Simulation summary

DFT-r2SCAN gives Pd2PtAg2 (R-3m) an energy above hull of 41 meV/atom, a cohesive energy of 3.96 eV/atom, a states at Fermi level of 0.74 per eV per atom, an unenhanced Sommerfeld coefficient of 8.65 mJ/(mol K²), a density of 13.12 g/cm³ and a formation energy with spin-orbit coupling of -0.033 eV/atom. DFT-PBEsol gives orthorhombic calcium tin selenide Ca3SnSe4 (Cmmm, #65) a lowest optical phonon at the zone centre (negative if imaginary) of 62.51 cm⁻¹, a mean electronic relative permittivity of 7.655, a mean linear thermal expansion coefficient at 300 K of 15.47 10⁻⁶/K, a mean Grüneisen parameter at 300 K of 1.590, a heat capacity at constant pressure at 300 K of 196.32 J/(mol K) and an entropy at 298.15 K of 304.32 J/(mol K). PBEsol+DMFT gives tetragonal hafnium tantalum cobalt silicide HfTaCoSi2 (I-4m2, #119) an electronic heat capacity coefficient γ of 20.655 mJ/(mol K²). r2SCAN+U gives orthorhombic V2O3F (Imma, #74) an isochoric heat capacity (50 K) of 7.8 J/(mol K), an isochoric heat capacity (100 K) of 35.4 J/(mol K), an isochoric heat capacity (200 K) of 85.2 J/(mol K), an isochoric heat capacity (298 K) of 112.2 J/(mol K), an isochoric heat capacity (600 K) of 138.6 J/(mol K) and an isochoric heat capacity (1000 K) of 145.2 J/(mol K). a learned potential, harmonic, at constant volume, without any electrons' part, on a structure that the potential relaxed and DFT didn't predicts that Sc3MgO (Pm-3m) (element: Sc) has a harmonic heat capacity at 298 K by a learned potential of 110.5 J/(mol K). DFT-r2SCAN predicts that BaAl2Si2 (I4/mmm) has an energy above hull of 12 meV/atom, a cohesive energy of 4.07 eV/atom, a states at Fermi level of 0.19 per eV per atom, an unenhanced Sommerfeld coefficient of 2.20 mJ/(mol K²) and a density of 3.57 g/cm³. DFT-r2SCAN predicts that trigonal lithium gadolinium antimonide Li3GdSb2 (P-3m1, #164) has an isochoric heat capacity (50 K) of 45.0 J/(mol K), an isochoric heat capacity (100 K) of 85.2 J/(mol K), an isochoric heat capacity (200 K) of 122.4 J/(mol K), an isochoric heat capacity (298 K) of 135.6 J/(mol K), an isochoric heat capacity (600 K) of 145.8 J/(mol K) and an isochoric heat capacity (1000 K) of 148.2 J/(mol K). DFT-r2SCAN gives tetragonal AlSrGeF (P4/nmm, #129) a vibrational entropy (50 K) of 10.4 J/(mol K), a vibrational entropy (100 K) of 37.2 J/(mol K), a vibrational entropy (200 K) of 86.0 J/(mol K), a vibrational entropy (298 K) of 121.2 J/(mol K), a vibrational entropy (600 K) of 187.6 J/(mol K) and a vibrational entropy (1000 K) of 238.0 J/(mol K). r2SCAN+rVV10 gives monoclinic La4N2Te3 (C2/m, #12) a vibrational entropy (50 K) of 54.9 J/(mol K), a vibrational entropy (100 K) of 140.4 J/(mol K), a vibrational entropy (200 K) of 260.1 J/(mol K), a vibrational entropy (298 K) of 340.2 J/(mol K), a vibrational entropy (600 K) of 489.6 J/(mol K) and a vibrational entropy (1000 K) of 603.0 J/(mol K). PET-OMAD-S (machine-learned potential) predicts that monoclinic NbAsP (C2/m, #12) has a lowest optical phonon at the zone centre (negative if imaginary) of 139.6 cm⁻¹, a mean linear thermal expansion coefficient at 300 K of 6.002 10⁻⁶/K, a mean Grüneisen parameter at 300 K of 1.038, a heat capacity at constant pressure at 300 K of 68.22 J/(mol K) and an entropy at 298.15 K of 79.95 J/(mol K). DFT-r2SCAN predicts that Y3CF3 (R-3) has an energy above hull of 90 meV/atom, a cohesive energy of 5.93 eV/atom, a states at Fermi level of 0.46 per eV per atom, an unenhanced Sommerfeld coefficient of 7.56 mJ/(mol K²) and a density of 4.99 g/cm³. PBEsol+DMFT predicts that orthorhombic intermetallic ScCoAlGa (Cmc21, #36) has an electronic heat capacity coefficient γ of 8.044 mJ/(mol K²). DFT-r2SCAN gives HfNb3Ru4 (Pmmm) an energy above hull of 80 meV/atom, a cohesive energy of 6.72 eV/atom, a states at Fermi level of 0.98 per eV per atom, an unenhanced Sommerfeld coefficient of 18.48 mJ/(mol K²), a density of 11.13 g/cm³ and a formation energy with spin-orbit coupling of -0.371 eV/atom. DFT-r2SCAN gives orthorhombic intermetallic Ba2Zn2In (Immm, #71) an energy above hull of 42 meV/atom, a cohesive energy of 2.22 eV/atom, a states at Fermi level of 0.72 per eV per atom, an unenhanced Sommerfeld coefficient of 8.55 mJ/(mol K²) and a density of 5.45 g/cm³. DFT-r2SCAN predicts that tetragonal intermetallic RhIrPt2 (P4mm, #99) has an energy above hull of 15 meV/atom, a cohesive energy of 5.99 eV/atom, a states at Fermi level of 1.17 per eV per atom, an unenhanced Sommerfeld coefficient of 11.08 mJ/(mol K²), a density of 19.44 g/cm³ and a formation energy with spin-orbit coupling of -0.012 eV/atom. DFT-r2SCAN gives YRuGe (Pnma) an energy above hull of 47 meV/atom, a cohesive energy of 5.53 eV/atom, a states at Fermi level of 0.77 per eV per atom, an unenhanced Sommerfeld coefficient of 5.46 mJ/(mol K²) and a density of 7.80 g/cm³. DFT-r2SCAN gives AuAl2 with Ag on 1 of 7 Au sites a volume change on forming from the elements of 10.29 %, a heat of formation of -0.4129 eV/atom and an energy above competing phases of 0.0037 eV/atom. DFT-r2SCAN predicts that tetragonal magnesium beryllium selenide MgBeSe2 (P-4m2, #115) has a mean linear thermal expansion coefficient at 300 K of 7.448 10⁻⁶/K, a mean Grüneisen parameter at 300 K of 0.837, a heat capacity at constant pressure at 300 K of 87.44 J/(mol K) and an entropy at 298.15 K of 108.00 J/(mol K). DFT-r2SCAN gives hexagonal intermetallic DyAgSn (P63mc, #186) a vibrational entropy (50 K) of 19.8 J/(mol K), a vibrational entropy (100 K) of 54.6 J/(mol K), a vibrational entropy (200 K) of 100.8 J/(mol K), a vibrational entropy (298 K) of 129.3 J/(mol K), a vibrational entropy (600 K) of 180.9 J/(mol K) and a vibrational entropy (1000 K) of 219.0 J/(mol K). DFT-r2SCAN gives monoclinic intermetallic CuZn (C2/m, #12) an energy above hull of 18 meV/atom, a cohesive energy of 2.78 eV/atom, a states at Fermi level of 0.25 per eV per atom, an unenhanced Sommerfeld coefficient of 1.16 mJ/(mol K²) and a density of 8.58 g/cm³. In experiments on CuZn (zhanghengite, Pm-3m), the density is 8.32 g/cm³ (calculated from X-ray cell). a learned potential, quasi-harmonic to first order, at constant pressure, without any electrons' part, on a structure that the potential relaxed and DFT didn't gives chalcopyrite-type zinc silicon phosphide (ZnSiP2) a heat capacity at constant pressure at 300 K by a learned potential of 83.2 J/(mol K). DFT-r2SCAN gives Ti4Mn2Si5 (Ibam) an energy above hull of 14 meV/atom, a cohesive energy of 5.08 eV/atom, a states at Fermi level of 0.36 per eV per atom, an unenhanced Sommerfeld coefficient of 9.5 mJ/(mol K²) and a density of 4.84 g/cm³. DFT-PBEsol predicts that orthorhombic potassium gold antimonide K2AuSb (Cmcm, #63) has a lowest optical phonon at the zone centre (negative if imaginary) of 31.95 cm⁻¹, a mean linear thermal expansion coefficient at 300 K of 33.67 10⁻⁶/K, a mean Grüneisen parameter at 300 K of 1.443, a heat capacity at constant pressure at 300 K of 102.20 J/(mol K) and an entropy at 298.15 K of 199.56 J/(mol K). r2SCAN, harmonic predicts that tetragonal Al2SiTe (I-42d, #122) has a ratio of the lowest phonon gap's upper edge to its lower (1 if there is no gap) by r2SCAN of 1.04, a zero-point energy by r2SCAN of 43.3 meV per atom and a vibrational entropy at 298 K by r2SCAN of 114.0 J/(mol K).